| formula | space group | theory | result |
|---|---|---|---|
| FePt2Cd | P4/mmm | hybrid DFT (HSE06) | unit cell volume 62.83 Å³; number of atoms in the cell 4 |
| CoGa2VTe6 | P-3m1 | HSE06+D3 | unit cell volume (10 atoms) 261.6 Å³ |
| ZB GaAs | - | DFT-PBE | unit cell volume (8 atoms) 189.9 Å³; volume per atom 23.73 Å³ |
| LiLaP2O7 | I-4m2 | MACE-MPA-0 (machine-learned potential) | unit cell volume 239.6 Å³; number of atoms in the cell 22 |
| HgZn2SeTe2 | Imm2 | Stillinger-Weber (force field) | unit cell volume (12 atoms) 337.7 Å³ |
| olivine MgNiSiO4 | - | r2SCAN+U | unit cell volume 287.6 Å³; number of atoms in the cell 28 |
| Ge2Mn2O5 | P-3m1 | rev-vdW-DF2 | unit cell volume 105.6 Å³; number of formula units Z 1 |
| V2Ga3 | P-1 | DFT (r2SCAN) | unit cell volume 71.44 Å³; number of formula units Z 1; volume per atom 14.29 Å³ |
| Hg5O4I2 | C2/m | r2SCAN+D4 | unit cell volume (Z = 2) 554.8 Å³; volume per atom 25.22 Å³ |
| GeRu3O8 | Pmmm | SCAN | unit cell volume 123.4 Å³; number of atoms in the cell 12 |
| CaMgAg2Al2 | P-3m1 | DFT-PBEsol | unit cell volume 121.9 Å³; number of formula units Z 1; volume per atom 20.32 Å³ |
| BaMgC2O6 | R-3 | MACE-MPA-0+D3(BJ) (machine-learned potential) | unit cell volume (hexagonal axes, 30 atoms) 374.2 Å³; volume per atom 12.47 Å³ |